PrBS3 (space group Pna21); r2SCAN meta-GGA; refractive index for light polarized along the a axis: 2.390; refractive index nb (E ∥ b): 2.510; nc: 2.498
BaSrSeS (space group R3m); r2SCAN and r2SCAN+rVV10; n (E ⊥ c): 2.144; nc: 2.145
La5AgSe8 (space group I-4); r2SCAN meta-GGA; n (E ⊥ c): 2.934; nc: 2.904
CaLaAl3O7 (space group P2_1); r2SCAN meta-GGA; RI for light linearly polarised in the direction θ = 81° (from z), φ = 0° (from x): 1.762; RI for light linearly polarised in the direction θ = 9° (from z), φ = 180° (from x): 1.769; refractive index nb (E ∥ b): 1.773
ZnSnAsP (space group I2_12_12_1); r2SCAN meta-GGA; refractive index for light polarized along the a axis: 3.452; refractive index nb (E ∥ b): 3.460; nc: 3.455
Ag4CdGe2S7 (space group Cc); r2SCAN meta-GGA; refractive index nb (E ∥ b): 2.535; RI for light linearly polarised in the direction θ = 44° (from z), φ = 180° (from x): 2.553; RI for light linearly polarised in the direction θ = 46° (from z), φ = 0° (from x): 2.634
Zn2GaO2N (space group Cmc2_1); r2SCAN meta-GGA; refractive index for light polarized along the a axis: 2.150; refractive index nb (E ∥ b): 2.164; nc: 2.191
BiInS3 (space group Ama2); r2SCAN and r2SCAN+rVV10; refractive index for light polarized along the a axis: 3.047; refractive index nb (E ∥ b): 2.518; nc: 2.906
SrAl2O4 (strontium monoaluminate) (space group P6_3); r2SCAN meta-GGA; n (E ⊥ c): 1.664; nc: 1.653 [measured: SrAl2O4 (P21): refractive index 1.649 (at 589 nm, least principal value)]
ZnGa2Se2S2 (space group P1); r2SCAN meta-GGA; RI for light linearly polarised in the direction θ = 80° (from z), φ = −177° (from x): 2.450; RI for light linearly polarised in the direction θ = 77° (from z), φ = 91° (from x): 2.466; RI for light linearly polarised in the direction θ = 17° (from z), φ = −50° (from x): 2.499
BaMg2BiSb (space group P3m1); r2SCAN and r2SCAN+rVV10; n (E ⊥ c): 3.094; nc: 3.098
Sc3BO6 (space group Cmc2_1); r2SCAN meta-GGA; refractive index for light polarized along the a axis: 2.080; refractive index nb (E ∥ b): 2.031; nc: 2.077